[r2SCAN] Sc4Zn3Si (R-3m, #166): C_abs/V of a small sphere in water (400–700 nm) = 15 μm²/μm³, C_abs/V of a small sphere in water (700–1350 nm) = 4.5 μm²/μm³
[r2SCAN] Sr3SiO5 (P4/ncc, #130), bismuth at the strontium position (BiSr) (6-fold site), substitution level 1/12: ΔE_sub = 5.91 eV
[r²SCAN with HSE06 band edges] Ag2HgGeS4 (I-42m, #121), aluminum at the germanium position (AlGe) (remark: further charges may be stable): (+1/−1) level relative to the valence band maximum = 0.05 eV, (+1/−1) level's depth below the conduction band minimum = 1.18 eV
[HSE06] fluorite-type PtSn2 (Fm-3m, #225), +2.4% equibiaxial strain in (110): calculated band-gap energy = 0.00 eV
[r2SCAN] BaLu2S4 (Pnma, #62): Bader partial charge averaged over Ba sites = 1.48 e, Bader partial charge averaged over Lu sites = 2.01 e, Bader partial charge averaged over S sites = -1.37 e
[HSE06+BSE] SnCl3Br (Pmn2_1, #31): electron–hole binding energy of the lowest direct excitonic state = 1.914 eV, energy of the first bright exciton = 2.967 eV
[r²SCANh] ilmenite-type ZnGeO3: formation energy = -1.78 eV/atom
[r²SCAN with HSE06 band edges] HfTiO4 (P2/c, #13), interstitial oxygen (O(i)) (remark: further charges may be stable): (+2/0) level relative to the valence band maximum = 0.90 eV, (+2/0) level's depth below the conduction band minimum = 3.93 eV, (0/−2) level relative to the valence band maximum = 2.18 eV, (0/−2) level's depth below the conduction band minimum = 2.65 eV
[r2SCAN] ZrCo4Pd (F-43m, #216): unscreened Drude plasma energy = 3.41 eV, lowest plasmon frequency = 9.45 eV, −Re(ε)/Im(ε) at a wavelength of 633 nm = 0.24, opaque-surface solar absorptance α_sol = 37 %, luminous transmittance of a 10 nm thick film = 22 %, avg. Im ε_inter for λ from 800 to 2500 nm = 54
[r²SCAN with HSE06 band edges] zinc blende CdS (F-43m, #216), cobalt at the cadmium position (CoCd), under the most favorable growth conditions for the defect: formation energy (E_F = E_g/2) = 0.20 eV
[r²SCAN+rVV10 with HSE06 band edges] L-Mg2NF(001) deposited on tetragonal GeO2(100): band offset VBM(Mg2NF) − VBM(GeO2) = 3.43 eV, band offset CBM(Mg2NF) − CBM(GeO2) = 3.35 eV
[r²SCAN+rVV10] Rb2Cu2AuBr6 (C2/m, #12): formation energy = -0.89 eV/atom